Task: estimate the PET-OMat-S (machine-learned potential) result for Zn3Al3AsP2S3 (space group Cm, #8).
Answer: volume 21.0 Å³ per atom

Task: estimate the r2SCAN result for LaRu2PN (space group Cmcm, #63).
Answer: field gradient Vzz (La) -3.60 ×10²¹ V/m², field gradient's asymmetry (La) 0.47, quadrupole coupling size (La) 17.9 MHz, highest NQR line (La) 3.75 MHz, field gradient Vzz (Ru) 5.45 ×10²¹ V/m² and field gradient's asymmetry (Ru) 0.71

Q: What does r2SCAN give for La2Ti2O5S2 (space group I4/mmm, #139)?
A: The hole mass (in the ab plane) is 0.50 m_e.

Task: estimate the r2SCAN result for Sc6Al2CN (space group Fm-3m, #225).
Answer: shear modulus 92.8 GPa, Young's modulus 218 GPa, Poisson ratio 0.17, density 3.29 g/cm³, hydrostatic bulk modulus 111 GPa and universal anisotropy index 0.00